| crystal | functional | γ_int [J m⁻²] |
|---|---|---|
| Pd2B/4H-SiC(000-1) stack | DFT-r2SCAN | 1.20 |
| Cr3Ga/BP(001) stack | DFT-r2SCAN | 1.94 |
| ZrRh3/Si(100) stack | DFT-r2SCAN | -1.32 |
| NbH2 on c-BN(001) | DFT-r2SCAN | 3.19 |
| YAs/AlGaN2(000-1) stack | DFT-r2SCAN | 1.91 |
| RhTe on diamond(111) | DFT-r2SCAN | 3.36 |
| YIr2 on AlP(001) | DFT-r2SCAN | 0.60 |
| Al/BAs(001) stack | DFT-r2SCAN | 0.88 |
| CuS/6H-SiC(0001) stack | DFT-r2SCAN | 1.69 |
| PdPb2/6H-SiC(000-1) stack | DFT-r2SCAN | 1.58 |
| W on BP(110) | DFT-r2SCAN | 2.24 |
| Cd/Cd2SeTe(001) stack | DFT-r2SCAN | 0.41 |